compound; space group; functional; V/N [A^3/atom]
FeBrCl; P2/m; r2SCAN+rVV10; 23